DFT results

| compound | symmetry | functional | remark | magnetic moment [μB per formula unit] |
|---|---|---|---|---|
| Rb₂BiF₅ (rubidium bismuth fluoride) | No. 123 | DFT-r2SCAN | - | 0.00 |
| NpCr₂Si₂ (neptunium chromium silicide) | No. 139 | DFT-r2SCAN | - | 3.56 |
| beta-In₂S₃ | - | DFT-HSE06 | - | 0.00 |
| Rb₂V₂F₁₁ (rubidium vanadium fluoride) | No. 139 | DFT-r2SCAN | the magnetic order is undecided | 1.00 |
| Li-Rh-Ga compound Li₂RhGa | No. 225 | DFT-r2SCAN | - | 0.00 |
| Ti-Co-Cu compound TiCo₄Cu | No. 216 | r2SCAN-L | doubtful | 4.67 |
| Mn-Al compound MnAl₂ | No. 191 | DFT-HSE06 | not the ground state | 3.74 |
| Ta₂NbO₆ (tantalum niobium oxide) | No. 71 | DFT-r2SCAN | - | 0.00 |
| Tl₄GeO₄ | No. 88 | DFT-r2SCAN | - | 0.00 |
| Sr₂Bi₂NiTe₂O₁₂ | No. 148 | DFT-PBEsol | another spin order may be lower | 2.00 |
| LiLaVO₄ (lithium lanthanum vanadium oxide) | No. 129 | DFT-PBE | other calculations of this phase find no net moment | 0.76 |
| HfGeSe | P4/nmm | r2SCAN+rVV10 | - | 0.00 |